DFT results

Within r2SCAN+U, F3LiOV (space group P21) (remark: without scattering by spins) is found to have a lattice thermal conductivity along the a axis at 300 K from the Boltzmann transport equation with r2SCAN+U of 3.63 W m-1 K-1, a b-axis lattice thermal conductivity κl at T = 300 K from Boltzmann transport theory at the r²SCAN+U level of 3.80 W m-1 K-1, a lattice thermal conductivity along the c axis at 300 K (BTE, r2SCAN+U) of 2.16 W m-1 K-1, a lattice thermal conductivity along the most conductive direction at 300 K (BTE, r2SCAN+U) of 3.80 W m-1 K-1 and an average lattice thermal conductivity of the isotopically pure crystal at 300 K (BTE, r2SCAN+U) of 3.08 W m-1 K-1. wolframite-type manganese molybdate was studied in r2SCAN+U (remark: without scattering by spins), where its lattice thermal conductivity along the a axis at 300 K from the Boltzmann transport equation with r2SCAN+U equals 4.51 W m-1 K-1, its b-axis lattice thermal conductivity κl at T = 300 K from Boltzmann transport theory at the r²SCAN+U level equals 2.73 W m-1 K-1, its lattice thermal conductivity along the c axis at 300 K (BTE, r2SCAN+U) equals 7.05 W m-1 K-1, its lattice thermal conductivity along the most conductive direction at 300 K (BTE, r2SCAN+U) equals 7.12 W m-1 K-1 and its average lattice thermal conductivity of the isotopically pure crystal at 300 K (BTE, r2SCAN+U) equals 4.80 W m-1 K-1.